Formula, Space group, Case, Method, Result
Li5Mn3O8, P1, -, r2SCAN+U, hole band mass in a direction inclined at 17° to [001] 1.2 mₑ; hole eff. mass (20° from [110]) 3.6 mₑ; m*_h (∥ [1−10]) 40 mₑ
carlfriesite (CaTe3O8), -, n-type conduction, r2SCAN + spin-orbit coupling, peak relaxation-time-normalized power factor at 300 K 16 ×10¹⁰ W/(m K² s); peak relaxation-time-normalized power factor at 600 K 35 ×10¹⁰ W/(m K² s); peak relaxation-time-normalized power factor at 900 K 49 ×10¹⁰ W/(m K² s)
Li2MgMnBr6, R3, -, r2SCAN+U, 3d orbital population per Mn atom (occupied states) 5.2; barycentre of the filled part of the Mn 3d band referenced to the valence band edge E_v -3.04 eV; 4p orbital population per Br atom (occupied states) 5.7; barycentre of the filled part of the Br 4p band referenced to the valence band edge E_v -1.62 eV
In4AsPSb2, Cm, -, r2SCAN0, computed electronic band gap 1.23 eV
ZrTe, P-6m2, -, DFT-r2SCAN, Zr RMS displacement per axis at 0 K 0.036 Å; Te RMS displacement per axis at 0 K 0.033 Å
Ag2CdSnSe2S2, Fmm2, H_i defect, r2SCAN+rVV10 with HSE06 band edges, donor level (+/0) above E_v 0.89 eV; donor ionization energy (+/0) 0.02 eV
Tl3YSn2Se6, C2/m, -, r2SCAN+rVV10, color coordinate L* 65; CIELAB red-green coordinate a* 2; CIELAB yellow-blue coordinate b* -3; chroma C* 3
Rb2AuAs, Cmcm, -, r2SCAN+rVV10, m_h* along b 1.6 mₑ; a-axis hole effective mass 2.0 mₑ; hole effective mass along the c axis 3.3 mₑ